First-principles data

[r2SCAN+U] NiAu2F8 (space group P21/c): mean on-site interatomic force constant (IFC) for Ni = 209 N/m, mean on-site interatomic force constant (IFC) for Au = 558 N/m, mean on-site interatomic force constant (IFC) for F = 157 N/m
[r2SCAN+U] delafossite PtCoO2: mean on-site interatomic force constant (IFC) for Co = 541 N/m, mean on-site interatomic force constant (IFC) for Pt = 313 N/m, mean on-site interatomic force constant (IFC) for O = 358 N/m
[r2SCAN] TaLi7O6 (space group R3, #146): mean on-site interatomic force constant (IFC) for Li = 89 N/m, mean on-site interatomic force constant (IFC) for Ta = 531 N/m, mean on-site interatomic force constant (IFC) for O = 197 N/m
[r2SCAN+U] UFeO4 (space group Pca21, #29): mean on-site interatomic force constant (IFC) for Fe = 150 N/m, mean on-site interatomic force constant (IFC) for U = 561 N/m, mean on-site interatomic force constant (IFC) for O = 153 N/m
[r2SCAN+rVV10] Sn2Se3 (space group Cc, #9): mean on-site interatomic force constant (IFC) for Sn = 130 N/m, mean on-site interatomic force constant (IFC) for Se = 93 N/m
[r2SCAN+U] Ti4YCa3O12 (space group Pm, #6): mean on-site interatomic force constant (IFC) for Ca = 116 N/m, mean on-site interatomic force constant (IFC) for Y = 180 N/m, mean on-site interatomic force constant (IFC) for Ti = 288 N/m, mean on-site interatomic force constant (IFC) for O = 163 N/m
[r2SCAN] Ba2Si3O8 (space group P21/c, #14): mean on-site interatomic force constant (IFC) for Ba = 91 N/m, mean on-site interatomic force constant (IFC) for Si = 762 N/m, mean on-site interatomic force constant (IFC) for O = 326 N/m
[r2SCAN+rVV10] ScY2K3S6 (space group C2/m, #12): mean on-site interatomic force constant (IFC) for K = 43 N/m, mean on-site interatomic force constant (IFC) for Y = 143 N/m, mean on-site interatomic force constant (IFC) for Sc = 118 N/m, mean on-site interatomic force constant (IFC) for S = 101 N/m
[r2SCAN+rVV10] AlCdSbS (space group R3m, #160): mean on-site interatomic force constant (IFC) for Cd = 77 N/m, mean on-site interatomic force constant (IFC) for Al = 160 N/m, mean on-site interatomic force constant (IFC) for Sb = 158 N/m, mean on-site interatomic force constant (IFC) for S = 121 N/m
[r2SCAN+rVV10] CsCl-type CsI: mean on-site interatomic force constant (IFC) for Cs = 22 N/m, mean on-site interatomic force constant (IFC) for I = 26 N/m
[r2SCAN+U] ZnFeTiP3O12 (space group R3c, #161): mean on-site interatomic force constant (IFC) for Zn = 94 N/m, mean on-site interatomic force constant (IFC) for Fe = 301 N/m, mean on-site interatomic force constant (IFC) for Ti = 402 N/m, mean on-site interatomic force constant (IFC) for P = 984 N/m, mean on-site interatomic force constant (IFC) for O = 350 N/m
[r2SCAN] weberite Sr2Sb2O7: mean on-site interatomic force constant (IFC) for Sr = 126 N/m, mean on-site interatomic force constant (IFC) for Sb = 562 N/m, mean on-site interatomic force constant (IFC) for O = 214 N/m